{"formula": "La5Se5S", "sg": "C2/m, No. 12", "xc": "r2SCAN+rVV10", "wavelength (dip in reflectance) [nm]": 670, "reflectance (dip in reflectance) [%]": 8}
{"formula": "Ba2ZnAl4Ge3", "sg": "P-4m2, No. 115", "xc": "DFT-r2SCAN", "wavelength (dip in reflectance) [nm]": 450, "reflectance (dip in reflectance) [%]": 54}
{"formula": "La2Sc2Ge2O", "sg": "I4/mmm", "xc": "DFT-r2SCAN", "wavelength (dip in reflectance) [nm]": 400, "reflectance (dip in reflectance) [%]": 38}
{"formula": "Sr4AuSb2", "sg": "R-3m", "xc": "r2SCAN+rVV10", "wavelength (dip in reflectance) [nm]": 580, "reflectance (dip in reflectance) [%]": 30}